First-principles data

r2SCAN+rVV10 shifted to the HSE06 gap run on BaPSe4Tl (space group P21/m, #11) finished: index of refraction for 589 nm light polarized perpendicular to the bc-plane = 2.66, b-axis refractive index at 589 nm = 2.75, n (E ∥ c, λ = 589 nm) = 2.78
r2SCAN shifted to the HSE06 gap run on F6GaHg (space group P-1, #2) finished: real part of the refractive index at 589 nm with the electric field 60° off the b axis = 1.48, n (λ = 589 nm, E at 27° to c) = 2.32, refractive index n at 34° from [100] (λ = 589 nm) = 2.60
r2SCAN+rVV10 shifted to the HSE06 gap run on C16H20N2O (space group C2, #5) finished: index of refraction for 589 nm light polarized perpendicular to the bc-plane = 1.71, b-axis refractive index at 589 nm = 1.71, n (E ∥ c, λ = 589 nm) = 1.72
r2SCAN shifted to the HSE06 gap run on Bi13La3O48Ti12 (space group P1, #1) finished: 589 nm index of refraction with vibration direction nearly normal to (001) = 2.40, refractive index n at 3° from [100] (λ = 589 nm) = 2.41, real part of the refractive index at 589 nm with the electric field 3° off the b axis = 2.45
r2SCAN+rVV10 shifted to the HSE06 gap run on Br12PtY7 (space group R-3, #148) finished: ordinary refractive index at 589 nm = 2.87, n (E ∥ c, λ = 589 nm) = 1.79
r2SCAN+rVV10 shifted to the HSE06 gap run on BeCsP (space group C2/m, #12) finished: n (λ = 589 nm, E at 30° to c) = 2.25, refractive index n at 47° from [100] (λ = 589 nm) = 2.66, b-axis refractive index at 589 nm = 2.83
r2SCAN+rVV10 shifted to the HSE06 gap run on K3Tl5Br8 (space group R-3m) finished: ordinary refractive index at 589 nm = 2.05, n (E ∥ c, λ = 589 nm) = 2.06
r2SCAN shifted to the HSE06 gap run on BEu3O9W (space group P63, #173) finished: ordinary refractive index at 589 nm = 2.12, n (E ∥ c, λ = 589 nm) = 2.14
r2SCAN+rVV10 shifted to the HSE06 gap run on CuSe3SnY (space group P21/m, #11) finished: refractive index (589 nm, nearly ⊥ bc plane) = 3.38, b-axis refractive index at 589 nm = 3.73, n (λ = 589 nm, E at 4° to c) = 3.99
r2SCAN shifted to the HSE06 gap + spin-orbit coupling run on BiI6KMg (space group P312, #149) finished: ordinary refractive index at 589 nm = 2.64, n (E ∥ c, λ = 589 nm) = 2.47
r2SCAN shifted to the HSE06 gap run on ScTaPd2Sn2 (space group Pmn21) finished: index of refraction along a at a wavelength of 589 nm = 5.64, b-axis refractive index at 589 nm = 5.50, n (E ∥ c, λ = 589 nm) = 5.46
r2SCAN+U+rVV10 shifted to the HSE06 gap run on CdMnBr4 (space group P2/m) finished: index of refraction along a at a wavelength of 589 nm = 1.99, b-axis refractive index at 589 nm = 2.04, n (E ∥ c, λ = 589 nm) = 2.04
r2SCAN shifted to the HSE06 gap run on Ba2Sb2O5 (space group Pnma) finished: index of refraction along a at a wavelength of 589 nm = 1.96, b-axis refractive index at 589 nm = 2.06, n (E ∥ c, λ = 589 nm) = 2.09
r2SCAN shifted to the HSE06 gap run on barium metasilicate (space group C2/c, #15) finished: b-axis refractive index at 589 nm = 1.64, index of refraction along a at a wavelength of 589 nm = 1.64, n (E ∥ c, λ = 589 nm) = 1.66 [experiment: BaSiO3 (P212121): refractive index = 1.67]
r2SCAN+U shifted to the HSE06 gap run on Sr2MnTaO6 (space group P21/c) finished: 589 nm index of refraction with vibration direction nearly normal to (001) = 2.03, real part of the refractive index at 589 nm with the electric field 6° off the b axis = 2.18, refractive index n at 8° from [100] (λ = 589 nm) = 2.18
r2SCAN shifted to the HSE06 gap run on Ca5Ge2P6 (space group Pbam, #55) finished: index of refraction along a at a wavelength of 589 nm = 3.56, b-axis refractive index at 589 nm = 3.61, n (E ∥ c, λ = 589 nm) = 3.38
r2SCAN shifted to the HSE06 gap + spin-orbit coupling run on CaCl8Pb2Sr (space group P2/m, #10) finished: n (λ = 589 nm, E at 30° to c) = 1.88, refractive index n at 30° from [100] (λ = 589 nm) = 1.92, b-axis refractive index at 589 nm = 1.94
r2SCAN+U shifted to the HSE06 gap run on Ca3Fe4Mo6O24 (space group P-1, #2) finished: real part of the refractive index at 589 nm with the electric field 45° off the b axis = 2.01, refractive index n at 50° from [100] (λ = 589 nm) = 2.25, real part of the refractive index at 589 nm with the electric field 49° off the b axis = 2.33
r2SCAN shifted to the HSE06 gap + spin-orbit coupling run on BBiS4Sr (space group P21/m, #11) finished: RI (λ = 589 nm, ⊥ ab plane) = 3.18, index of refraction along a at a wavelength of 589 nm = 3.42, b-axis refractive index at 589 nm = 3.48
r2SCAN shifted to the HSE06 gap run on potassium dithioferrate (space group C2/c, #15) finished: b-axis refractive index at 589 nm = 2.31, refractive index (589 nm, nearly ⊥ bc plane) = 2.39, n (λ = 589 nm, E at 5° to c) = 2.71
r2SCAN shifted to the HSE06 gap run on TlLuBeF6 (space group P21/m) finished: refractive index n at 35° from [100] (λ = 589 nm) = 1.66, n (λ = 589 nm, E at 11° to c) = 1.66, b-axis refractive index at 589 nm = 1.67
r2SCAN+rVV10 shifted to the HSE06 gap run on AcLa2Rb3Te6 (space group C2/m, #12) finished: RI (λ = 589 nm, ⊥ ab plane) = 2.48, b-axis refractive index at 589 nm = 2.70, index of refraction along a at a wavelength of 589 nm = 2.70
r2SCAN+rVV10 shifted to the HSE06 gap run on C10H8Br2N2Zn (space group P-1, #2) finished: refractive index n at 32° from [100] (λ = 589 nm) = 1.66, real part of the refractive index at 589 nm with the electric field 21° off the b axis = 1.96, n (λ = 589 nm, E at 50° to c) = 2.11
r2SCAN+rVV10 shifted to the HSE06 gap run on boron sulfide (space group P21/c, #14) finished: refractive index n at 25° from [100] (λ = 589 nm) = 1.84, n (λ = 589 nm, E at 17° to c) = 2.43, b-axis refractive index at 589 nm = 2.58
r2SCAN+rVV10 shifted to the HSE06 gap run on C18H12BeN2O2S2 (space group Aea2, #41) finished: index of refraction along a at a wavelength of 589 nm = 2.02, b-axis refractive index at 589 nm = 2.16, n (E ∥ c, λ = 589 nm) = 1.94
r2SCAN+rVV10 shifted to the HSE06 gap run on AuCdFrS2 (space group Cmme, #67) finished: index of refraction along a at a wavelength of 589 nm = 2.41, b-axis refractive index at 589 nm = 2.35, n (E ∥ c, λ = 589 nm) = 2.44
r2SCAN+U shifted to the HSE06 gap run on TiGeMoO6 (space group P-31c) finished: ordinary refractive index at 589 nm = 2.65, n (E ∥ c, λ = 589 nm) = 2.75
r2SCAN+U shifted to the HSE06 gap run on MgV4O10·4H2O (space group P-1, #2) finished: refractive index n at 39° from [100] (λ = 589 nm) = 1.82, refractive index n at 51° from [100] (λ = 589 nm) = 1.89, n (λ = 589 nm, E at 27° to c) = 1.97
r2SCAN+rVV10 shifted to the HSE06 gap run on MgRb2Se4Sn (space group I-42m, #121) finished: ordinary refractive index at 589 nm = 2.31, n (E ∥ c, λ = 589 nm) = 2.49
r2SCAN+U shifted to the HSE06 gap run on CuNiO8S2 (space group P21/c, #14) finished: index of refraction for 589 nm light polarized perpendicular to the bc-plane = 1.71, b-axis refractive index at 589 nm = 1.75, n (E ∥ c, λ = 589 nm) = 1.81
r2SCAN shifted to the HSE06 gap run on KO8P2Ru (space group P-1, #2) finished: 589 nm index of refraction with vibration direction nearly normal to (001) = 2.27, real part of the refractive index at 589 nm with the electric field 19° off the b axis = 2.53, refractive index n at 42° from [100] (λ = 589 nm) = 2.81
r2SCAN+U shifted to the HSE06 gap run on Cs3F7W (space group P4/mbm, #127) finished: ordinary refractive index at 589 nm = 1.58, n (E ∥ c, λ = 589 nm) = 1.59